Calculated properties

With Boltzmann equation in r2SCAN, we obtain for monoclinic tin molybdenum oxide Sn2MoO6 (P2_1/c) (temperature: 300) (remark: without scattering by spins) a mean κ_lat at T = 300 K obtained by solving the phonon Boltzmann equation with r2SCAN force constants of 22.31 W m⁻¹ K⁻¹, a minimum over directions of the r2SCAN lattice thermal conductivity (LTC) at 300 K of 20.29 W m⁻¹ K⁻¹ and a lattice thermal conductivity anisotropy κ_max/κ_min at 300 K (r2SCAN) of 1.24.
With Boltzmann equation in r2SCAN, we obtain for TlGaAl2S5 (Pna21) (temperature: 300) a mean κ_lat at T = 300 K obtained by solving the phonon Boltzmann equation with r2SCAN force constants of 0.47 W m⁻¹ K⁻¹, a κ_lat along the lowest-conductivity axis (T = 300 K, BTE, r²SCAN) of 0.36 W m⁻¹ K⁻¹, a κL,max/κL,min at 300 K (r2SCAN, BTE) of 1.65, a mean relative phonon linewidth at 300 K (r2SCAN) of 7.0 % and a proportion of the phonon thermal conductivity due to interband tunnelling at 300 K in r2SCAN of 49 %.
Calculations on triclinic yttrium tungsten oxide Y2W3O12 (P-1) (temperature: 300) with Boltzmann equation in r2SCAN yield a mean κ_lat at T = 300 K obtained by solving the phonon Boltzmann equation with r2SCAN force constants of 1.47 W m⁻¹ K⁻¹, a κ_lat along the lowest-conductivity axis (T = 300 K, BTE, r²SCAN) of 1.22 W m⁻¹ K⁻¹, a κL,max/κL,min at 300 K (r2SCAN, BTE) of 1.38, a mean relative phonon linewidth at 300 K (r2SCAN) of 3.5 % and a fraction of the phonon thermal conductivity carried by interband tunneling at 300 K (r2SCAN BTE) of 35.00 %.
With Boltzmann equation in r2SCAN, we obtain for WFeGe (F-43m) (temperature: 300) a mean κ_lat at T = 300 K obtained by solving the phonon Boltzmann equation with r2SCAN force constants of 33.81 W m⁻¹ K⁻¹, a κ_lat along the lowest-conductivity axis (T = 300 K, BTE, r²SCAN) of 33.81 W m⁻¹ K⁻¹, a κL,max/κL,min at 300 K (r2SCAN, BTE) of 1.00, a mean ratio of phonon line width to phonon frequency at 300 K (DFT-BTE, r2SCAN) of 0.40 % and a fraction of the phonon thermal conductivity carried by interband tunneling at 300 K (r2SCAN BTE) of 0.00 %.
Calculations on stannite Cu2HgSiTe4 (I-42m) (temperature: 300) with Boltzmann equation in r2SCAN yield a mean κ_lat at T = 300 K obtained by solving the phonon Boltzmann equation with r2SCAN force constants of 2.54 W m⁻¹ K⁻¹, a κ_lat along the lowest-conductivity axis (T = 300 K, BTE, r²SCAN) of 2.18 W m⁻¹ K⁻¹, a κL,max/κL,min at 300 K (r2SCAN, BTE) of 1.25, a mean ratio of phonon line width to phonon frequency at 300 K (DFT-BTE, r2SCAN) of 2.34 % and a fraction of the phonon thermal conductivity carried by interband tunneling at 300 K (r2SCAN BTE) of 3.17 %.
With Boltzmann equation in r2SCAN, we obtain for orthorhombic tungsten oxide WO3 (Pcc2) (temperature: 300) a mean κ_lat at T = 300 K obtained by solving the phonon Boltzmann equation with r2SCAN force constants of 3.77 W m⁻¹ K⁻¹, a κ_lat along the lowest-conductivity axis (T = 300 K, BTE, r²SCAN) of 2.41 W m⁻¹ K⁻¹, a κL,max/κL,min at 300 K (r2SCAN, BTE) of 2.62, a mean ratio of phonon line width to phonon frequency at 300 K (DFT-BTE, r2SCAN) of 2.54 % and a fraction of the phonon thermal conductivity carried by interband tunneling at 300 K (r2SCAN BTE) of 21.24 %.
Calculations on monoclinic zinc beryllium sulfide Zn4Be13S16 (C2) (temperature: 300) with Boltzmann equation in r2SCAN yield a mean κ_lat at T = 300 K obtained by solving the phonon Boltzmann equation with r2SCAN force constants of 19.24 W m⁻¹ K⁻¹, a mean relative phonon linewidth at 300 K (r2SCAN) of 0.9 % and a fraction of the phonon thermal conductivity carried by interband tunneling at 300 K (r2SCAN BTE) of 4.07 %.
With Boltzmann equation in r2SCAN, we obtain for orthorhombic yttrium platinum oxide Y8Pt8O27 (Pmm2) (temperature: 300, grain: 50) a mean κ_lat at T = 300 K obtained by solving the phonon Boltzmann equation with r2SCAN force constants of 13.87 W m⁻¹ K⁻¹, a κ_lat along the lowest-conductivity axis (T = 300 K, BTE, r²SCAN) of 13.42 W m⁻¹ K⁻¹, a κL,max/κL,min at 300 K (r2SCAN, BTE) of 1.09, a mean ratio of phonon line width to phonon frequency at 300 K (DFT-BTE, r2SCAN) of 1.39 %, a fraction of the phonon thermal conductivity carried by interband tunneling at 300 K (r2SCAN BTE) of 3.63 % and a r2SCAN orientationally averaged lattice thermal conductivity κ_lat for 50 nm grains at 300 K of 4.1 W m⁻¹ K⁻¹.
Calculations on Lu2Ti2O7 (C2/m) (temperature: 300) with Boltzmann equation in r2SCAN yield a mean κ_lat at T = 300 K obtained by solving the phonon Boltzmann equation with r2SCAN force constants of 5.81 W m⁻¹ K⁻¹, a minimum over directions of the r2SCAN lattice thermal conductivity (LTC) at 300 K of 5.60 W m⁻¹ K⁻¹, a κL,max/κL,min at 300 K (r2SCAN, BTE) of 1.11, a mean ratio of phonon line width to phonon frequency at 300 K (DFT-BTE, r2SCAN) of 2.81 % and a fraction of the phonon thermal conductivity carried by interband tunneling at 300 K (r2SCAN BTE) of 5.57 %.
With Boltzmann equation in r2SCAN, we obtain for Ag2MgGeO4 (Pc) (temperature: 300) a mean κ_lat at T = 300 K obtained by solving the phonon Boltzmann equation with r2SCAN force constants of 0.77 W m⁻¹ K⁻¹, a κ_lat along the lowest-conductivity axis (T = 300 K, BTE, r²SCAN) of 0.67 W m⁻¹ K⁻¹, a κL,max/κL,min at 300 K (r2SCAN, BTE) of 1.25, a mean relative phonon linewidth at 300 K (r2SCAN) of 7.3 % and a fraction of the phonon thermal conductivity carried by interband tunneling at 300 K (r2SCAN BTE) of 48.07 %.